Ca2Rh3Si [P63/mmc] | r²SCAN | V$_{zz}$(Ca) 1.32 ×10²¹ V/m² | calcium electric field gradient (EFG) asymmetry parameter 0.00 | Ca quadrupolar coupling constant C$_{Q}$ (absolute value) 1.30 MHz | highest Ca NQR frequency 0.280 MHz | V$_{zz}$(Rh) -9.60 ×10²¹ V/m² | rhodium electric field gradient (EFG) asymmetry parameter 0.74
Ba$_{2}$DySbO$_{6}$ [Fm-3m], Ba$_{Dy}$ center | r2SCAN with HSE06 band edges (remark: further charges may be stable; 4f levels left out) | (+/-) transition level below the conduction band 5.15 eV
HfTa$_{3}$Nb$_{2}$C$_{6}$ [P3m1] | PBEsol | lowest zone-centre optic mode frequency (negative when imaginary) 84.80 cm-1 | e-ph resistivity at 300 K (I ∥ ab) 21.69 uOhm cm | phonon-induced electrical resistivity in the c direction at 300 K 25.48 uOhm cm | EPC constant λ 0.690 | electron mean free path (EMFP) at 300 K 4.574 nm
Zn$_{4}$NiAu [P4/mmm] | PBEsol+SOC | density of states within about 0.2 eV of the Fermi energy 0.300 states/eV per atom
Co$_{2}$B(101) on CaS(100) | r2SCAN+rVV10 with HSE06 band edges (remark: this method failed a lab check: a barrier's change between two metals on one substrate) | barrier height Φ$_{Bn}$ 1.23 eV | barrier height Φ$_{Bp}$ 2.16 eV
LaCu3Rh4O12 [Im-3] | r²SCAN | dE_g/dP 0.8 meV/GPa | computed hydrostatic deformation potential of the gap (dE_g/dlnV) -0.19 eV | computed dE_g^dir/d ln V -0.34 eV | inverse volume compressibility 232 GPa
chromium niobate [I4$_{1}$md] | r2SCAN+U and HSE06 | static dielectric constant ε$_{0}$ 52; vs measured: CrNbO4 (P42/mnm): static permittivity = 22 (ceramic, at 4 GHz)
La$_{5}$Ni$_{2}$Sn [I4/mcm] | r²SCAN | mean Bader charge on lanthanum atoms 0.99 e | mean Bader charge on nickel atoms -1.52 e | mean Bader charge on tin atoms -1.92 e
Pm-3m Sr3BiN(110) on P-4m2 HgCdTe2(112) [zincblende (110)] | r2SCAN+rVV10 | interface separation energy 0.75 J/m² | closest atomic contact across the interface 2.07 Å
Rb$_{3}$CrF$_{6}$ [Fm-3m] | r2SCAN+U | V$_{zz}$(Cr) 0.00 ×10²¹ V/m² | V$_{zz}$(F) 6.42 ×10²¹ V/m² | fluorine electric field gradient (EFG) asymmetry parameter 0.00
Ho$_{2}$SbO$_{2}$ [I4/mmm] | r²SCAN | ΔE$_{f}$ -3.0 eV atom⁻¹
zinc oxide [P6$_{3}$mc] | r²SCAN | maximum squared thickness-shear coupling factor 10.3 % | maximum e$_{31}$,f of a clamped film 1.04 C/m2 | maximum piezoelectric energy-harvesting figure of merit (FOM) 12.3 GPa